Calculated properties

Crystal & Symmetry & Method & Remark & Result \\
\hline
Sc$_{2}$AlCo$_{3}$ intermetallic & R$\bar{3}$m & r2SCAN & - & conventional cell volume (hexagonal axes, Z = 3) 251.2 Å³ \\
PtBrCl & Cc & LDA & - & conventional cell volume 267.6 Å³; number of atoms in the cell 12 \\
Co3AlSi5 & C2/c & r2SCAN & - & conventional cell volume 463.0 Å³; number of atoms in the cell 36 \\
Ba2LaRuO6 & R-3, #148 & r2SCAN & not the ground state & conventional cell volume (hexagonal axes) 470.6 Å³; number of atoms in the cell 30 \\
La4GeTeS2Br2 & R3m & r2SCAN+D4 & - & conventional cell volume (hexagonal axes) 969.9 Å³; number of atoms in the cell 30 \\
ScGaAl$_{2}$S$_{6}$ (scandium gallium aluminum sulfide) & R3 & PBE & - & conventional cell volume (hexagonal axes) 565.9 Å³; number of atoms in the cell 30 \\
CaRhIn$_{4}$ intermetallic & Pmma & r2SCAN & - & conventional cell volume 276.4 Å³; number of atoms in the cell 12 \\
InGa5As6 & P3m1 & HSE06 & - & conventional cell volume 286.2 Å³; number of atoms in the cell 12 \\
rock-salt InN & - & HSE06 & - & conventional cell volume (Z = 4) 99.80 Å³ \\
SrPbIn2Al2Te8 & P422 & PET-MAD-S 1.6 (machine-learned potential) & - & conventional cell volume (14 atoms) 490.9 Å³; volume per atom 35.06 Å³ \\
C26H32Cl4N4O2Pt & P-1 & r2SCAN+rVV10 & - & conventional cell volume 681.7 Å³; number of formula units Z 1 \\
Bi$_{2}$Al$_{3}$SbO$_{6}$ & C2/m & TM & - & conventional cell volume 319.5 Å³; number of atoms in the cell 24 \\
B1 VC & - & SevenNet-0 (machine-learned potential) & - & conventional cell volume 71.73 Å³; number of formula units Z 4 \\
Sc$_{5}$Se$_{8}$ (scandium selenide) & C2/m & r2SCAN & - & conventional cell volume 647.1 Å³; number of formula units Z 2; volume per atom 24.89 Å³ \\
TaAl3 & P4/mmm & PBEsol & - & conventional cell volume (Z = 1) 65.60 Å³ \\
YMgZn intermetallic & P$\bar{6}$2m & r2SCAN & - & conventional cell volume 203.7 Å³; number of atoms in the cell 9 \\
Ga$_{3}$Sc$_{2}$Sb$_{5}$ (gallium scandium antimonide) & Imm2 & PBEsol & - & conventional cell volume 624.5 Å³; number of formula units Z 2 \\
YCu2O4 & I41/a & PBEsol & - & conventional cell volume 300.2 Å³; number of formula units Z 4 \\
BaLaSi$_{2}$ (barium lanthanum silicide) & Cmcm & r2SCAN & - & conventional cell volume 467.9 Å³; number of atoms in the cell 16; volume per atom 29.25 Å³ \\
gupeiite (Fe$_{3}$Si) & - & SCAN+rVV10 & - & conventional cell volume 174.3 Å³; number of atoms in the cell 16 \\
AlB$_{3}$N$_{4}$ & P$\bar{4}$m2 & MACE-MPA-0 (machine-learned potential) & - & conventional cell volume (Z = 1) 56.11 Å³ \\
HfNbMo & Imma & r2SCAN & - & conventional cell volume 225.6 Å³; number of formula units Z 4 \\
MgNi$_{5}$Sn intermetallic & P4/mmm & PBEsol & - & conventional cell volume (7 atoms) 92.27 Å³ \\
Pb$_{2}$Cs$_{2}$Br$_{3}$Cl$_{3}$ & R$\bar{3}$m & SevenNet-0 (machine-learned potential) & - & conventional cell volume (hexagonal axes) 1217 Å³; number of formula units Z 3 \\
MgIn$_{2}$N (magnesium indium nitride) & P6$_{3}$/mmc & r2SCAN & - & conventional cell volume (Z = 2) 146.2 Å³; volume per atom 18.28 Å³ \\
Mo2OsAs7 & I4/mmm & r2SCAN+rVV10 & - & conventional cell volume 679.6 Å³; number of atoms in the cell 40 \\
HfHgSe$_{2}$ (hafnium mercury selenide) & R$\bar{3}$m & SCAN & - & conventional cell volume (hexagonal axes) 367.8 Å³; number of atoms in the cell 12 \\
ZnNiC$_{6}$N$_{6}$ & Fm$\bar{3}$m & PBEsol & - & conventional cell volume 1076 Å³; number of atoms in the cell 56 \\
Li4FeCo3O8 & R-3m & PBE & - & conventional cell volume (hexagonal axes, Z = 3) 395.8 Å³; volume per atom 8.245 Å³ \\
LiNbSe$_{3}$ (lithium niobium selenide) & R$\bar{3}$ & PBEsol & - & conventional cell volume (hexagonal axes, Z = 6) 642.5 Å³ \\
SrMo$_{2}$SnAs$_{6}$ (strontium molybdenum tin arsenide) & P$\bar{3}$m1 & r2SCAN & - & conventional cell volume 223.8 Å³; number of atoms in the cell 10 \\
RuSi (ruthenium silicide) & P4/nmm & TM & - & conventional cell volume (Z = 2) 52.09 Å³ \\